Simulation summary

formula & symmetry & method & unit-cell volume [Å³] & number of atoms in the cell \\
\hline
SnAu$_{2}$Mn & Fm$\bar{3}$m & OFR2 & 289.8 & 16 \\